Calculated properties

When Li₃Pb (space group Fm-3m, cubic) is calculated with r2SCAN meta-GGA, the conventional cell volume (Z = 4) is 296.2 Å³.

We ran r2SCAN meta-GGA on RhNi₅Cu₆ (space group P2/m, monoclinic) (remark: doubtful) and found that its conventional cell volume is 135.4 Å³, its number of formula units Z is 1 and its volume per atom is 11.28 Å³.

We ran r2SCAN meta-GGA on K₂Ta₅O₉ (space group P4/mmm, tetragonal) and found that its conventional cell volume is 205.0 Å³ and its number of formula units Z is 1.

When SrSO (space group Imm2, orthorhombic) is calculated with AM05, the conventional cell volume is 125.4 Å³ and the number of formula units Z is 2.

When CaBeAsF (space group R-3m) is calculated with r2SCAN meta-GGA, the conventional cell volume (hexagonal axes, 24 atoms) is 386.2 Å³.

When Ti₂CuAl (space group P4/mmm, tetragonal) is calculated with EAM (force field), the conventional cell volume is 128.3 Å³ and the number of formula units Z is 2.

We ran vdW-DF2 on RhCu2In (space group I-4m2) and found that its conventional cell volume (8 atoms) is 129.6 Å³ and its volume per atom is 16.20 Å³.

We ran r2SCAN+rVV10 on InGa₂Sb₃ (space group Cmc2₁, orthorhombic) and found that its conventional cell volume is 729.4 Å³ and its number of atoms in the cell is 24.

When ScOF (space group P-6m2, hexagonal) is calculated with r2SCAN meta-GGA, the conventional cell volume is 43.02 Å³ and the number of atoms in the cell is 3.

We ran GGA-PBE on CaMg2Sb2 (space group P-3m1) and found that its conventional cell volume is 144.4 Å³, its number of formula units Z is 1 and its volume per atom is 28.87 Å³.

When Ga₇P₆As (space group R3m, rhombohedral) is calculated with GGA-PBE, the conventional cell volume (hexagonal axes) is 891.8 Å³, the number of formula units Z is 3 and the volume per atom is 21.23 Å³.

When MgCaO2 (space group Pmmn) is calculated with r2SCAN meta-GGA, the conventional cell volume (8 atoms) is 92.88 Å³ and the volume per atom is 11.61 Å³.

We ran HSE12s on SmSnO (space group P4/nmm, tetragonal) and found that its conventional cell volume is 128.1 Å³ and its number of formula units Z is 2.

When Sc₂MgZn (space group P4/mmm, tetragonal) is calculated with vdW-DF3-opt1, the conventional cell volume is 80.96 Å³ and the number of atoms in the cell is 4.

When DyAlGe (space group Cmcm, orthorhombic) is calculated with r2SCAN meta-GGA, the conventional cell volume (12 atoms) is 240.8 Å³.

We ran PBE+D3(BJ) on TiReS₂Te₂ (space group P-6m2, hexagonal) and found that its conventional cell volume is 120.2 Å³, its number of formula units Z is 1 and its volume per atom is 20.03 Å³.